compound & symmetry & method & remark & result \\
\hline
BaNi$_2$Fe$_2$N$_4$ & P2$_1$/m & r2SCAN & the magnetic order is undecided & net moment 0.42 μB/formula unit \\
Cs$_2$NiTe$_2$S & P1 & r2SCAN+rVV10 & - & total spin moment 0.00 μB/formula unit \\